First-principles data

MnAlCr₄S₈ [No. 216] by r2SCAN => Mn local moment -3.99 Bohr magnetons, Cr local moment 2.85 Bohr magnetons
CaRu₂Al₂B [No. 123] by r2SCAN => absorption cross section per particle volume (C_abs/V) for a small sphere immersed in water, 400 to 700 nm 17 μm²/μm³, absorption cross section per particle volume (C_abs/V) for a small sphere immersed in water, 700 to 1350 nm 9.9 μm²/μm³
tantalum arsenide (TaAs) [No. 109], T = 300 K by r2SCAN (remark: metallic, and in good metals electrons carry most of the heat; the lattice part leaves out scattering by electrons, so may be too high) => lattice thermal conductivity κ_L in the a direction 37 W m⁻¹ K⁻¹, κ_ph ∥ b 37 W m⁻¹ K⁻¹, κ_ph ∥ c 24 W m⁻¹ K⁻¹
CsAs₄O₆I [No. 191] by r2SCAN+rVV10 => electron band mass 0.45 m₀
La₃Ag₃Ga₈ [No. 71] by r2SCAN => elastic tensor component C11 141 GPa, elastic tensor component C12 66.2 GPa, elastic tensor component C13 50.0 GPa, elastic tensor component C22 115 GPa, elastic tensor component C23 47.4 GPa, elastic tensor component C33 119 GPa
LaCu₂InO₅ [No. 62] by r2SCAN => maximum local magnetic moment 0.55 Bohr magnetons, μ_0M 0.00 T, magnetic energy difference ΔE = E_other − E_FM (lowest-energy other order) -111 meV per magnetic atom
SnSe/GaS heterobilayer by r2SCAN+rVV10 with HSE06 band edges => E_c(SnSe) - E_c(GaS) 0.342 eV
Be₈CoIrAl₂ [No. 115], (1,1) superlattice by HSE06 => median energy of optical excitations 3.693 eV